According to r2SCAN+rVV10, Y₄Se₃ (#166) has a R at λ = 450 nm of 25 %, a R at λ = 550 nm of 61 %, a R at λ = 633 nm of 66 % and a R at λ = 650 nm of 67 %.

According to MS0, CaY2O4 (Fd-3m) has an enthalpy of formation of -3.59 eV atom⁻¹.